First-principles data

* InSeI (Pnnm): HSE06+D3 unit-cell volume (Z = 4) 395.3 Å³, volume per atom 32.94 Å³
* cubic KNbO$_{3}$: DFT (PBEsol) unit cell volume (Z = 1) 63.34 Å³
* Cs2TlAlCl6 (P4/mmm): r2SCAN meta-GGA volume of the conventional unit cell 325.3 Å³, number of formula units Z 1
* HgTe (P42/mnm): LDA+U+SOC cell volume (8 atoms) 279.2 Å³, volume per atom 34.90 Å³
* Zr$_{2}$InMg (P4/mmm): DFT (PBEsol) unit cell volume 86.15 Å³, number of atoms in the cell 4, volume per atom 21.54 Å³
* tetragonal SrRuO$_{3}$ (I4/mcm): DFT (PBEsol) cell volume V 238.3 Å³, number of formula units Z 4, volume per atom 11.92 Å³
* YSc5Fe10Be2 (Imm2): r2SCAN meta-GGA unit cell volume 527.0 Å³, number of atoms in the cell 36
* PdCuO2 (R-3m): WC unit cell volume (hexagonal axes) 131.8 Å³, number of formula units Z 3, volume per atom 10.98 Å³
* RuCd2Sb (P42/mnm): r2SCAN meta-GGA volume of the conventional unit cell (16 atoms) 359.4 Å³
* Cs$_{2}$HfF$_{6}$ (P$\bar{3}$m1): revPBE+D3 unit-cell volume 192.0 Å³, number of atoms in the cell 9
* CaEu2Zn2Ga (I4mm): PET-OMat-S (machine-learned potential) unit cell volume 622.6 Å³, number of atoms in the cell 24
* TiMoSi$_{2}$C$_{4}$ (P3m1): DFT (PBEsol) unit cell volume 92.46 Å³, number of atoms in the cell 8
* Pb$_{2}$NbSnO$_{6}$ (P4/mmm): PET-MAD-S 1.6 (machine-learned potential) unit cell volume (Z = 1) 134.6 Å³
* TlYS2 (R-3m): DFT (PBE) cell volume (hexagonal axes, Z = 3) 318.4 Å³, volume per atom 26.53 Å³
* K2NiF4-type Rb$_{2}$ZnF$_{4}$: AM05 conventional cell volume 240.0 Å³, number of atoms in the cell 14
* BaZn$_{2}$(PO$_{4}$)$_{2}$ (R$\bar{3}$): r2SCAN meta-GGA unit-cell volume (hexagonal axes, 39 atoms) 474.6 Å³
* RbZr4Cl5 (P2/c): r2SCAN+rVV10 unit-cell volume (20 atoms) 498.4 Å³
* AgPtAu$_{2}$ (P$\bar{6}$m2): r2SCAN meta-GGA volume of the unit cell 67.14 Å³, number of formula units Z 1
* Hf2N (Pnnm): r2SCAN meta-GGA unit cell volume (Z = 2) 91.92 Å³
* CeYb3LuO5 (R3m): r2SCAN+U unit cell volume (hexagonal axes, Z = 3) 418.2 Å³, volume per atom 13.94 Å³
* ZnCd$_{4}$S$_{3}$Se$_{2}$ (R3m): DFT (PBEsol) unit cell volume (hexagonal axes) 749.5 Å³, number of atoms in the cell 30
* Mg$_{2}$Sn$_{2}$As$_{3}$ (R3m): DFT (PBE) unit-cell volume (hexagonal axes, 21 atoms) 503.8 Å³
* CaZn$_{2}$N$_{2}$ (P$\bar{3}$m1): DFT (PBEsol) unit cell volume 60.35 Å³, number of atoms in the cell 5
* rhombohedral PbZrO$_{3}$ (R3m): r2SCAN+rVV10 unit cell volume (hexagonal axes, Z = 3) 218.7 Å³, volume per atom 14.58 Å³